formula & space group & functional & result \\
\hline
In3Al3Sb2As4 & P3m1 & PBEsol & cell volume (12 atoms) 331.6 Å³; volume per atom 27.63 Å³ \\
Ba$_2$ZnIn & P4/mmm & r2SCAN & cell volume V 147.4 Å³; number of formula units Z 1 \\